CdGaAsS (R3m) by a thermal average over PBEsol's bands (fitted to HSE06's, with spin-orbit coupling) -> hole conductivity effective mass (HSE06 bands) 0.333 m₀
ScAu (Cmcm) by r²SCAN -> Bader volume averaged over Sc sites 11.3 Å3, Bader volume averaged over Au sites 28.6 Å3
SrLaCuSe3 (Cmcm) by r²SCAN+rVV10 -> energy above hull (E_hull) 21 meV per atom, cohesive energy per atom 4.89 eV per atom, volumetric mass density 5.59 g/cc
ScIn3O3 (P-31m) by r²SCAN -> volumetric mass density 5.88 g/cc, formation energy ΔEcp relative to the most competing phases 245 meV per atom, cohesive energy per atom 4.62 eV per atom
La4Cu2N (C2/m) by r²SCAN -> bulk resistivity times mean free path along the axis where the product is largest 27.6 ×10⁻¹⁶ Ω m², spin polarization P of the electric current 14 %
CaAlH5 (P2_1/c), valence-band holes by HSE06 + spin-orbit coupling -> thermoelectric power (TEP) at 900 K with doping of 1e+18 per cubic centimetre 650 uV/K, thermoelectric power (TEP) at 900 K with doping of 1e+19 per cubic centimetre 452 uV/K, thermoelectric power (TEP) at 900 K with doping of 1e+20 per cubic centimetre 263 uV/K, thermoelectric power (TEP) at 900 K with doping of 1e+21 per cubic centimetre 112 uV/K
K2CoH5 (P4/mmm) by HSE06 -> calculated band gap 3.26 eV
La2Zn3InAl4 (P-4m2) by r²SCAN -> Zn–Al nearest-neighbor distance 2.47 Å, In–Al nearest-neighbor distance 2.70 Å, La–Al nearest-neighbor distance 3.30 Å
44.7SiO2–19.9Al2O3–31.1TiO2–4.3P2O5 glass (mol%) by r²SCAN+rVV10 (remark: a learned potential made the glass) -> harmonic specific heat at 500 K 0.929 J/g·K, harmonic specific heat at 600 K 0.982 J/g·K
(20-1) CaGe(PO4)2 surface (C2/c), a half-occupied layer of CaO2 termination above 2 O, P, GeO2, P, 2 O, CaO2 and 2 O by r²SCAN -> mean surface energy γ 0.87 J/m2, filled surface-state level above Ev 0.82 eV, offset of the empty surface band minimum below the bulk CBM 1.04 eV, mean surface stress (fxx + fyy)/2 (tension positive) 1.1 N/m
NaPaI4 (C2/m) by r²SCAN+rVV10 -> magnetic moment per atom 0.33 μB/atom
Na2BeSnAs2 (P3m1) by r²SCAN -> calculated minimum vertical gap between the valence and conduction bands 1.39 eV, calculated band-gap energy (incl. SOC) 0.74 eV
CsMnRhCl6 (P312) by r²SCAN+U+rVV10 shifted to the HSE06 gap -> n∞ 1.81, high-frequency relative permittivity 3.27, index of refraction at 589 nm 1.86, optical birefringence (λ → ∞) 0.025, birefringence Δn at 589 nm 0.036, Abbe number 19
Ba3In4O9 (R32), (01-12) surface, ending in O over Ba, from the bulk band edges by r²SCAN -> E_vac − E_CBM 2.34 eV
LaCo2Si2 (P4/nmm) by r²SCAN -> Co–Si nearest-neighbor distance 2.32 Å, La–Co nearest-neighbor distance 3.07 Å
Y(SeO3)F (P-1) by r²SCAN -> calculated band gap 4.67 eV